r2SCAN run on Sr2Cu3Ge5 in Ibam, no. 72 finished: cell volume (40 atoms) = 761.6 Å³
r2SCAN run on Ni5Rh2Ga in P4/mmm, no. 123 finished: conventional cell volume = 95.04 Å³, number of formula units Z = 1
N12 run on Zr2Al3Ge in Pmm2 finished: unit-cell volume = 107.5 Å³, number of atoms in the cell = 6
r2SCAN run on FrCu3TiS4 in P2_1/m, no. 11 finished: unit cell volume = 414.7 Å³, number of atoms in the cell = 18
MS0 run on FrOsF6 in R-3m, no. 166 finished: unit cell volume (hexagonal axes) = 469.5 Å³, number of formula units Z = 3
HSE06+D3 run on LiSrAs in Pnma, no. 62 finished: cell volume V = 257.3 Å³, number of atoms in the cell = 12
r2SCAN run on CaYO(BO3) in Pnma finished: unit cell volume (Z = 4) = 358.7 Å³
PET-OMat-S (machine-learned potential) run on NbTiMn4 in F-43m, no. 216 finished: cell volume = 310.9 Å³, number of formula units Z = 4
PET-OMAD-S (machine-learned potential) run on Cd4Cu4S7Se in P3m1, no. 156 finished: unit-cell volume (16 atoms) = 332.3 Å³
MACE-MPA-0 (machine-learned potential) run on Hf3NbRu2 in I-4m2, no. 119 finished: unit cell volume = 436.3 Å³, number of formula units Z = 4, volume per atom = 18.18 Å³
r2SCAN+rVV10 run on RbCrP2Se5S2 in C2, no. 5 finished: volume of the conventional unit cell = 581.7 Å³, number of atoms in the cell = 22
r2SCAN run on Hf4Zr4N5 in Pmm2, no. 25 finished: conventional cell volume (13 atoms) = 190.1 Å³, volume per atom = 14.62 Å³